First-principles data

| Compound | Symmetry | Theory | Result |
|---|---|---|---|
| Sr2AgAu6Zn | C2/m, monoclinic | r2SCAN | energy above the ground-state hull 89 meV per atom; cohesive energy 3.32 eV/atom; N(EF) 0.35 per eV per atom; γ_bare 8.4 mJ/(mol K²); theoretical density 10.79 g cm⁻³; formation energy per atom including spin-orbit coupling -0.470 eV/atom |
| Sc2Zr3Ni2 | C2/m, monoclinic | r2SCAN | energy above the ground-state hull 66 meV per atom; cohesive energy 5.16 eV/atom; N(EF) 1.01 per eV per atom; γ_bare 16.66 mJ/(mol K²); theoretical density 5.77 g cm⁻³ |
| ZnFeRhO4 | Imma, orthorhombic | r²SCAN+U | lattice vibrational entropy at 50 K 5.6 J/(mol K); lattice vibrational entropy at 100 K 26.6 J/(mol K); lattice vibrational entropy at 200 K 77.7 J/(mol K); lattice vibrational entropy at 298 K 124.6 J/(mol K); lattice vibrational entropy at 600 K 229.6 J/(mol K); lattice vibrational entropy at 1000 K 314.3 J/(mol K) |
| TiPtSi | P6_3mc, hexagonal | r2SCAN | lowest ω_opt(Γ) (< 0 if imaginary) 92.59 cm^-1; orientation-averaged linear thermal expansion coefficient αL(300 K) 7.405 10⁻⁶/K; Grüneisen parameter at 300 K 1.534; heat capacity at constant pressure (300 K) 68.46 J/(mol K); entropy at 298.15 K 85.92 J/(mol K) |
| Co3CuSb12 | R-3, rhombohedral | r2SCAN | energy above the ground-state hull 45 meV per atom; cohesive energy 3.10 eV/atom; N(EF) 0.28 per eV per atom; γ_bare 10.6 mJ/(mol K²); theoretical density 7.38 g cm⁻³; formation energy per atom including spin-orbit coupling -0.058 eV/atom |
| Sc2FeAl4Ge2 | I4/mmm, tetragonal | PBEsol+DMFT | Sommerfeld coefficient 10.458 mJ/(mol K²) |
| VNiIrPt | Pmmm | PBEsol+DMFT | Sommerfeld coefficient 14.472 mJ/(mol K²) |
| Pd5Si2 | C2/c, monoclinic | r2SCAN | energy above the ground-state hull 40 meV per atom; cohesive energy 4.86 eV/atom; N(EF) 0.31 per eV per atom; γ_bare 5.04 mJ/(mol K²); theoretical density 9.49 g cm⁻³ |